Calculated properties

At the r2SCAN meta-GGA level, Au2BaPd3 (space group P6/mmm) shows a conventional cell volume (Z = 1) of 123.1 Å³.